Simulation summary

Compound & Symmetry & Functional & Result \\
\hline
AlB$_{4}$Sb$_{3}$P$_{2}$ & Fmm2, #42 & DFT-r2SCAN & density of states within about 0.2 eV of the Fermi level 0.268 states/eV per atom \\
Ag$_{2}$Cu$_{7}$ & Immm, #71 & DFT-r2SCAN & density of states within about 0.2 eV of the Fermi level 0.266 states/eV per atom \\
TiNbNi2Zn2 & P-3m1 & AM05 & density of states within about 0.2 eV of the Fermi level 0.479 states/eV per atom \\
Sc2MnNi2Sn & P-3m1 & PBEsol+SOC & density of states within about 0.2 eV of the Fermi level 0.959 states/eV per atom; largest spin moment on one atom 3.441 μB; largest orbital moment on one atom, in size 0.016 μB \\